crystal; space group; functional; result
Ba3CaGe2; Ibam; r2SCAN; CBM effective mass 0.21 mₑ
Li3Y3ZrSe8; No. 166; r2SCAN shifted to the HSE06 gap; "n(E ⊥ c) at 589 nm 2.94; refractive index n_c at 589 nm 2.66"